Mn3Ni5 (Cmmm)
functional: DFT (PBEsol)
average current spin polarisation with electron–phonon scattering alone: 42 %
highest spin polarisation of the phonon-limited conductivity along any direction: 45 %
unsigned mean current spin polarisation with phonon scattering alone: 42 %
minimum eigenvalue of the electron-phonon resistivity tensor ρe-ph at 300 K: 13.81 micro-ohm cm